Calculated properties

crystal	symmetry	system	theory	remark	result
SnCaO3	Cmcm	for T = 300 K	r²SCAN	-	median v_g of heat-carrying phonons along the κ_max direction 3.5 km/s; median lifetime of phonons carrying heat along the best-conducting direction 5.4 ps
PdCs2F6	Fm-3m	p-type transport	HSE06+SOC	The holes are so heavy that they may hop rather than move in bands, which the calculation assumes	thermoelectric power at 300 K and a carrier density of 1e+18 cm⁻³ 812 μV/K; thermoelectric power at 300 K and a carrier density of 1e+19 cm⁻³ 614 μV/K; thermoelectric power at 300 K and a carrier density of 1e+20 cm⁻³ 416 μV/K; thermoelectric power at 300 K and a carrier density of 1e+21 cm⁻³ 226 μV/K
CuFeLaC	P4/nmm	-	r²SCAN	-	enthalpy of formation 0.0 eV atom⁻¹
VTl3Na3Br8	R-3m	-	r2SCAN+SOC	-	V orbital moment for magnetization along the c axis -0.010 μ_B; m_orb(V) for M ∥ a -0.014 μ_B
MgCu2SiS4	I-42m	-	r²SCAN	-	number of 3d electrons per copper atom in filled states 9.8; Cu 3d-band center vs. VBM (occupied states) -1.67 eV; number of 3p electrons per silicon atom in filled states 2.2; number of 3p electrons per sulfur atom in filled states 4.9; S 3p-band center vs. VBM (occupied states) -4.13 eV
Nb3Au2 on a BP(001) substrate	-	-	r2SCAN with HSE06 band edges	this method failed its lab check	n-type barrier height 0.37 eV; p-type barrier height 1.58 eV
Pb3Zr4C2	P3m1	-	r²SCAN	-	density ρ 9.33 g/cc; formation energy ΔE_cp relative to the most competing phases 107 meV atom⁻¹; crystal binding energy relative to isolated atoms 5.76 eV atom⁻¹; DOS at E_F 0.34 per eV per atom
C10H12O4S	P2_1	-	r2SCAN+rVV10	-	bulk elastic modulus 12 GPa
Zn3LaCa2	Cmmm	-	r²SCAN	-	mean atoms-in-molecules (AIM) charge on Ca 1.30 e; mean atoms-in-molecules (AIM) charge on La 1.13 e; mean atoms-in-molecules (AIM) charge on Zn -1.24 e
Pb2VO8Se2Cl	P2_1	-	r²SCAN	-	B/G 1.69; longitudinal elastic wave velocity (v_l) 3.55 km/s; transverse wave speed c_T 2.04 km/s; mean acoustic wave velocity 2.27 km/s; Debye characteristic temperature 269 K; minimal lattice thermal conductivity (k_min) 0.67 W m-1 K-1
BaCuPO4F	P2_12_12_1	for T = 300 K	r²SCAN	-	phonon frequency at 50% of cumulative κ_lat (grain size 100 nm) 51 cm⁻¹; phonon frequency at 90% of cumulative κ_lat (grain size 100 nm) 162 cm⁻¹
Ge2SnC2	C2/m	-	GGA-PBEsol	-	enthalpy of formation 0.6 eV atom⁻¹
BaSr3Mg4	Im-3m	-	r²SCAN	-	enthalpy of formation 0.0 eV atom⁻¹
AlMgSr	C2/m	-	r²SCAN	-	bulk elastic modulus 32 GPa
PuLi3Sb2	P-3m1	-	r²SCAN	-	centre of gravity of the occupied Sb 5p states with respect to the Fermi energy -2.29 eV
B6C	R-3m	-	HSE	doubtful	calculated band-gap energy 0.2 eV
InPr3O	Pm-3m	-	r²SCAN	-	density of states at the Fermi level 0.46 per eV per atom
WMoMn4	F-43m	-	r²SCAN	-	elastic constant C11 260 GPa; elastic constant C12 66.8 GPa; elastic constant C44 95.3 GPa
Am4Al6PoO12	I-43m	-	r²SCAN	-	density of states at the Fermi level 0.026 per eV per atom
KCuCO3F	Pmc2_1	-	r²SCAN	-	elastic constant C11 112 GPa; elastic constant C12 43.9 GPa; elastic constant C13 43.9 GPa; elastic constant C22 70.3 GPa; elastic constant C23 41.4 GPa; elastic constant C33 113 GPa
Sr4OF6	P4_2/nmc	for T = 600 K	r²SCAN	-	50% thermal conductivity accumulation frequency 53 cm⁻¹; 90% thermal conductivity accumulation frequency 128 cm⁻¹
RhIr2	I4_1/amd	-	GGA-PBEsol	-	mean atomic volume 14 A^3/atom
CuTa2O6	P42/mnm	-	r²SCAN	-	mean atoms-in-molecules (AIM) basin volume for Cu 8.9 Å³; mean atoms-in-molecules (AIM) basin volume for Ta 9.0 Å³; mean atoms-in-molecules (AIM) basin volume for O 12.6 Å³
anatase HfO2	-	-	r²SCAN	-	hole effective mass in the ab plane 1.6 mₑ; hole effective mass along the c axis 2.2 mₑ
Li8N2Se	I4_1md	Ce dopant on a Li site (CeLi), crystallographic site 4a located at 0, 0, 0.42	r2SCAN with HSE06 band edges	-	(+2/+3) triple donor level above the valence band 1.44 eV; (+2/+3) triple donor level below the conduction band 1.57 eV; (+1/+2) double donor level above the valence band 2.69 eV; (+1/+2) double donor level below the conduction band 0.31 eV; (0/+1) donor level above the valence band 2.86 eV; (0/+1) donor level below the conduction band 0.14 eV
TaMg2N3	C2/c	-	DD-RSH-CAM	-	calculated band-gap energy 3.1 eV
NbSbO4	Pna21	-	r2SCAN+D3	-	ε_∞ 5.73
Zn4CdSe5	I-4m2	-	HSE	-	density ρ 5.274 g/cc; average nearest-neighbor distance 2.490 Å; a-axis length 4.080 Å; cell parameter along the c axis 29.09 Å; mean Cd-site bond distance (CN = 4) 2.635 Å
HfZr4C4	I4/m	-	r²SCAN	-	electric field gradient (EFG) V_zz at hafnium nuclei 48.3 ×10²¹ V/m²; η_Q(Hf) 0.00; absolute value of eQV_zz/h at the hafnium nucleus 3936 MHz; highest Hf NQR frequency 844 MHz; electric field gradient (EFG) V_zz at zirconium nuclei 6.34 ×10²¹ V/m²; η_Q(Zr) 0.17
Sc5Pd4Si6	Immm	-	r²SCAN	-	thermal pressure coefficient along the a axis at 300 K 3.9 MPa/K; thermal pressure slope ∂P_th/∂T along b at 300 K 4.0 MPa/K; c-axis thermal pressure coefficient at 300 K 3.9 MPa/K
SrCaTeSe	R3m	N on Te's site	r2SCAN+rVV10 with HSE06 band edges	further charges may be stable	(-1/0) acceptor level above the valence band 0.66 eV; (-1/0) acceptor level below the conduction band 1.75 eV
Al4IrSc5	P4/mmm	-	r²SCAN	-	density of states at the Fermi level 0.39 per eV per atom